First-principles data

příbramite (CuSbSe₂) (space group Pnma) | PBE | volume of the unit cell 393.1 Å³ | number of formula units Z 4
Sr₃BiO₅ (space group P1̄) | r2SCAN | volume of the unit cell (Z = 4) 618.1 Å³
TaP₂ (space group I4/mmm) | PET-OMAD-S (machine-learned potential) | unit cell volume 83.87 Å³ | number of atoms in the cell 6
alpha-Ti (space group P6₃/mmc) | SCAN | unit cell volume (2 atoms) 34.38 Å³
Sr₃Nb₂O₈ (space group R3̄m) | HSEsol | unit cell volume (hexagonal axes, Z = 3) 594.8 Å³
In₂Ti₂O₇ (space group Pnma) | r2SCAN | volume of the unit cell 492.4 Å³ | number of atoms in the cell 44 | volume per atom 11.19 Å³
Na3AuO2 (space group P42/mnm) | r2SCAN | unit cell volume 425.5 Å³ | number of atoms in the cell 24
BaP (space group C2/m) | PBEsol | unit cell volume 235.2 Å³ | number of formula units Z 4
Mg4TeSe3 (space group R3m) | r2SCAN+rVV10 | conventional cell volume (hexagonal axes, 24 atoms) 666.2 Å³
Zr₂PtSb₃ (space group P4̄m2) | r2SCAN+rVV10 | volume of the conventional unit cell (6 atoms) 133.4 Å³
NiNb2S6 (space group C2/m) | rVV10 | volume of the unit cell 350.1 Å³ | number of formula units Z 2
Sr₂TiIrO₆ (space group I4/m) | MACE-MPA-0 (machine-learned potential) | conventional cell volume 250.5 Å³ | number of formula units Z 2
Ga2AlBSb4 (space group R3m) | r2SCAN | cell volume V (hexagonal axes, 24 atoms) 631.4 Å³
Co3CdN (space group Pm-3m) | r2SCAN | cell volume 56.04 Å³ | number of formula units Z 1
Zr₃S₂Se₂Te₂ (space group P3m1) | r2SCAN+D3(BJ) | unit cell volume (Z = 1) 236.8 Å³
ZnGa2S4 (space group I-42m) | rev-vdW-DF2 | conventional cell volume (Z = 2) 289.2 Å³
FeRu₃ (space group Pmm2) | r2SCAN | unit cell volume (Z = 1) 51.01 Å³
tetragonal BaSnF₄ | PET-OMat-S+D3(BJ) (machine-learned potential) | conventional cell volume (Z = 2) 209.5 Å³ | volume per atom 17.46 Å³
Zn₂InSbO₆ (space group R3) | r2SCAN | unit cell volume (hexagonal axes) 339.9 Å³ | number of atoms in the cell 30
MgZnHg₂SeTe₃ (space group Pmm2) | GAM | cell volume 275.2 Å³ | number of formula units Z 1 | volume per atom 34.40 Å³
Ag₂SiO₃(O₂) (space group I4₁/a) | r2SCAN | unit-cell volume 1678 Å³ | number of atoms in the cell 128 | volume per atom 13.11 Å³
VCoRhPt (space group Pmmm) | r2SCAN | unit cell volume (4 atoms) 53.36 Å³
MgZrN₂ (space group I4₁/amd) | r2SCAN | cell volume V 182.9 Å³ | number of atoms in the cell 16
Sn₃PbO₆ (space group R3) | PBEsol | unit cell volume (hexagonal axes) 534.5 Å³ | number of atoms in the cell 30